Rb2Ga2Se3S (space group P1) by PET-MAD-S 1.6 (machine-learned potential) -> unit-cell volume 250.4 Å³, number of atoms in the cell 8, volume per atom 31.30 Å³
IrCo3 (space group C2/m) by r²SCAN -> unit-cell volume (Z = 2) 96.28 Å³
tetragonal Ni2Cu2Al (space group I4/mmm) by PBE -> volume of the unit cell (Z = 2) 117.8 Å³
orthorhombic Ca2MgPt2 (space group Immm) by r²SCAN -> cell volume V 219.8 Å³, number of formula units Z 2, volume per atom 21.98 Å³
orthorhombic Pb4Se3Te (space group Imm2) by LDA -> volume of the conventional unit cell 562.1 Å³, number of atoms in the cell 16
monoclinic Ta4TiV3Fe4 (space group P2/m) by PET-OMat-S (machine-learned potential) -> cell volume V (Z = 1) 170.1 Å³
orthorhombic MgZnO2 (space group Imma) by PBEsol -> cell volume V 305.7 Å³, number of formula units Z 8
Ba2WO5 (space group P4mm) by r²SCAN -> cell volume 142.6 Å³, number of atoms in the cell 8